Calculated properties

Crystal	Symmetry	Functional	Result
InGa2Bi3	P3m1	optB88-vdW	unit-cell volume (6 atoms) 216.8 Å³
As1 Sb1 Te3	C2/m	LDA	unit-cell volume (Z = 4) 591.6 Å³; volume per atom 29.58 Å³